DFT results

BEEF-vdW predicts that Bi at the Ag position (Bi_Ag) in AgCo₂S₄ (I4₁/amd, no. 141) (1 of 4 replaced) has a DOS near EF (about ±0.4 eV) of 0.472 states/eV per atom.